Computed values

K2GaF5 (P4/mmm)
functional: DFT (PBEsol)
ε(0): 7.6

TiW₃P₄ (Pm)
functional: DFT (r2SCAN)
Ti–P nearest-neighbor distance: 2.42 Å
W–P nearest-neighbor distance: 2.42 Å

YPd₄CuSn₂ (R-3m)
functional: DFT (r2SCAN)
elastic constant C11: 200 GPa
elastic constant C12: 109 GPa
elastic constant C13: 98.5 GPa
elastic constant C33: 103 GPa
elastic constant C44: 18.2 GPa
elastic constant C14: -16.0 GPa

InPbI₂Br (Cm)
functional: DFT (r2SCAN)
V/N: 41.8 Å³/atom

Cu₂TiS₃ (Cc), in the unit cell of Cu₂SnS₃
functional: DFT (PBEsol)
directionally averaged hole effective mass (harmonic mean): 0.997 m_0

Cu₂MnHfS₄ (I-42m)
functional: DFT (r2SCAN)
E_above_hull: 62 meV atom⁻¹
cohesive energy of the solid: 4.64 eV/atom
D_calc: 5.03 g/cc
spin-orbit-corrected formation energy per atom: -0.986 eV/atom

Nb6Mo5Fe (Immm)
functional: DFT (r2SCAN)
plasma frequency ωp: 4.71 eV
rms Fermi velocity ⟨v_F²⟩^(1/2): 4.95 ×10⁵ m/s
λ × ρ0: 12.0 ×10⁻¹⁶ Ω m²
smallest intraband plasma frequency: 4.09 eV
plasma frequency along the direction where it is highest: 5.38 eV
product of bulk resistivity and mean free path (ρ0λ) along the optimal axis: 9.63 ×10⁻¹⁶ Ω m²

ScWN₃ (P2₁/m), V_{W}, atomic chemical potentials pinned by the products of host decomposition
functional: r²SCAN with HSE06 band edges
remark: further charges may be stable
defect formation energy at the valence band maximum (q = +2): 1.03 eV
defect formation energy at the valence band maximum (q = +1): 2.61 eV
defect formation energy at the valence band maximum (q = 0): 3.58 eV
defect formation energy at the valence band maximum (q = -1): 5.65 eV
defect formation energy at the valence band maximum (q = -2): 8.65 eV

Au₃NbTe₄ (P-43m), (110) in-plane biaxial strain of -3%, no out-of-plane cell relaxation
functional: TM
calculated min. direct gap: 1.205 eV

Xe (P63/mmc), at 3 GPa
functional: DFT-LDA
calculated min. direct gap: 5.933 eV
measured: Xe (solid, Fm-3m) at ambient pressure: band gap = 9.33 eV

RhH (Fm-3m)
functional: DFT (r2SCAN)
4d orbital population per Rh atom (occupied states): 8.3
band center ε_4d − EF of occupied Rh states: -2.82 eV
1s orbital population per H atom (occupied states): 1.0
band center ε_1s − EF of occupied H states: -7.95 eV

ordered SrHf₀.₇₅Zr₀.₂₅O₃ (P-1)
functional: DFT (r2SCAN)
5d orbital population per Hf atom (occupied states): 1.8
Hf 5d-band center vs. VBM (occupied states): -2.61 eV
4d orbital population per Zr atom (occupied states): 1.8
Zr 4d-band center vs. VBM (occupied states): -2.62 eV
2p orbital population per O atom (occupied states): 5.1
O 2p-band center vs. VBM (occupied states): -1.56 eV

Rb₅AuO₂Te (P4/mmm)
functional: DFT (PBEsol)
V/N: 33.0 Å³/atom

CdGaAsS (R3m), As vacancy
functional: DD-RSH-CAM
remark: further charges may be stable
ε(1+/3+) − Ev: 0.62 eV
Ec − ε(1+/3+): 1.01 eV
ε(0/1+) − Ev: 1.19 eV
Ec − ε(0/1+): 0.44 eV
ε(1−/0) − Ev: 1.44 eV
Ec − ε(1−/0): 0.19 eV

ScNb₃C₄ (Cmmm)
functional: DFT (r2SCAN)
Nb–C nearest-neighbor distance: 2.22 Å
Sc–C nearest-neighbor distance: 2.27 Å

LiPb2BrCl4 (C2/m)
functional: r²SCAN+rVV10
Vzz at the Br nucleus: -21.2 ×10²¹ V/m²
η of the EFG at Br: 0.28
modulus of the bromine nuclear quadrupole coupling e²Qq/h: 158 MHz
highest Br NQR frequency: 80.1 MHz

Ga3SnCN3 (Pm)
functional: DFT (PBEsol)
wavenumber of the lowest-lying optical phonon at the Brillouin zone centre (negative if imaginary): 108.1 cm^-1

Pt₂AlCrO₈ (Immm)
functional: DFT (r2SCAN)
density of states at the Fermi energy including spin-orbit interaction: 0.31 per eV per atom
cohesive energy Ec including the spin-orbit interaction: 4.90 eV/atom

CrRuO4 (I41md)
functional: r²SCAN+U
partial DOS of Cr 3d states at EF per eV and Cr atom: 0.072
partial DOS of Ru 4d states at EF per eV and Ru atom: 0.22
partial DOS of O 2p states at EF per eV and O atom: 0.022

SrMgAl4 (P6/mmm)
functional: DFT (r2SCAN)
K0: 48 GPa

Hf₃Ru₂Ag (P4/mmm)
functional: DFT (r2SCAN)
average Hf Bader charge: 1.52 e
average Ru Bader charge: -1.69 e
average Ag Bader charge: -1.17 e

scheelite LaNbO₄, Laᵢ
functional: hybrid DFT (HSE06)
ε(3−/2−) − Ev: 5.54 eV
Ec − ε(3−/2−): 0.24 eV

YCo₂RuC (P4/mmm)
functional: DFT (r2SCAN)
resistivity × MFP, worst axis: 25.6 ×10⁻¹⁶ Ω m²

AuCu3-type UPb₃ (Pm-3m)
functional: DFT (PBEsol)
remark: not the ground state
net spin moment: 0.64 Bohr magnetons per atom